Simulation summary

Within WC, neutral antisite Sc on the Y sublattice (Sc(Y)) in YSc2N3 [P-3m1] (24-atom supercell, referenced to the pure elements) (remark: doubtful: it includes the strain energy of another functional's geometry) is found to have an E_form of -0.37 eV.
Within r2SCAN, Ba4Tl3InP4 [Cm] is found to have an enthalpy of formation of -0.83 eV/atom.